First-principles data

With r2SCAN meta-GGA, we obtain for trigonal tin cadmium telluride (SnCdTe2) [P3m1] (remark: doubtful: it includes the strain energy of another functional's geometry) a heat of formation of -0.25 eV per atom.
With r2SCAN+rVV10 with HSE06 band edges, we obtain for strontium hafnate (010) with a zinc gallate (100) overlayer a valence band discontinuity ΔEv (positive if higher in ZnGa2O4) of -1.23 eV and a conduction band discontinuity ΔEc (positive if higher in ZnGa2O4) of -2.55 eV.
With r2SCAN meta-GGA, we obtain for Sc3MgPd4 [I4/mmm] an interband part of Im ε(ω) at a photon energy of 3 eV of 6.1 and an interband part of Im ε(ω) at a photon energy of 5 eV of 12.
With r2SCAN+rVV10, we obtain for trigonal barium yttrium gold antimonide (BaYAu2Sb2) [P-3m1] a D(EF) with spin-orbit interaction of 0.47 per eV per atom.
Calculations on trigonal Ca-Ag-Sn compound Ca3Ag2Sn [P-3m1] with r2SCAN meta-GGA yield a wavelength of the dip in reflectivity of 510 nm and a reflectance at the dip of 42 %.
Calculations on CrF3 [R-3c] with r2SCAN+U yield a mean Li half-cell voltage on discharge to 1.5 V of 2.30 V, a Li storage capacity down to 1.5 V of 738 mAh/g and a ΔV/V0 after Li uptake to a lower cutoff of 1.5 V of 31 %.
With diffusion Monte Carlo on cohesion (with LDA's fixed nodes), we obtain for walstromite (BaCa2Si3O9) a DMC cohesive energy of 6.31 eV per atom.
Calculations on a Cl-for-S substitution (Cl_S) in orthorhombic AgPS [Pnma] with r2SCAN with HSE06 band edges yield a (-1/+1) defect level above the top of the valence band of 0.43 eV and a (-1/+1) defect level below the bottom of the conduction band of 0.46 eV.